Calculated properties

We ran PBEsol+DMFT on RhCo$_2$NiAg$_2$ in P1, #1 and found that its Sommerfeld coefficient is 128.76 mJ/(mol K²).
When Ir$_2$AuIn$_4$ in R$\bar{3}$m, #166 is calculated with r²SCAN, the convex hull distance ΔE$_{hull}$ is 61 meV atom⁻¹, the atomization energy per atom is 4.10 eV per atom, the total DOS at the Fermi energy is 0.44 per eV per atom, the band value of the electronic specific heat coefficient is 7.28 mJ/(mol K²), the volumetric mass density is 11.51 g cm⁻³ and the ΔH$_f$ (incl. SOC) is -0.201 eV per atom.
When orthorhombic copper germanium selenide (Cu2GeSe3) in Imm2, #44 is calculated with r²SCAN, the C$_v$(50 K) is 52.8 J/(mol K), the C$_v$(100 K) is 102.6 J/(mol K), the C$_v$(200 K) is 134.4 J/(mol K), the C$_v$(298 K) is 142.2 J/(mol K), the C$_v$(600 K) is 147.6 J/(mol K) and the C$_v$(1000 K) is 148.8 J/(mol K). Experimentally, it has a heat capacity of 148 J/(mol K) (300 K).
We ran r²SCAN on Zr$_7$Te in Fm$\bar{3}$m, #225 and found that its convex hull distance ΔE$_{hull}$ is 108 meV atom⁻¹, its atomization energy per atom is 5.44 eV per atom, its total DOS at the Fermi energy is 0.98 per eV per atom, its band value of the electronic specific heat coefficient is 18.48 mJ/(mol K²), its volumetric mass density is 7.03 g cm⁻³ and its ΔH$_f$ (incl. SOC) is -0.178 eV per atom.